Calculated properties

| Crystal | Space group | Case | Theory | Remark | Result |
|---|---|---|---|---|---|
| Cl2O2W | Pmc2_1 | vanadium incorporated on the W sublattice, in equilibrium with the host's decomposition products | r2SCAN+rVV10 with HSE06 band edges | further charges may be stable | formation energy with the Fermi level at midgap 2.69 eV |
| BO9WY3 | P6_3 | absolute temperature 600 K | DFT (r2SCAN) | - | frequency ω at which the normalized cumulative κ_L reaches 50% 55 1/cm; frequency ω at which the normalized cumulative κ_L reaches 90% 298 1/cm |
| P63/mmc InGaO3(0001) on Fm-3m CeO2(111) | - | - | r2SCAN+rVV10 | - | work of separation (WoS) 1.27 J m-2; shortest distance across the interface 1.87 Å; interface dipole potential step ΔV 0.36 eV |
| NaPS3 | Immm | - | DFT (LDA) | - | V/N 21.9 Å³/atom |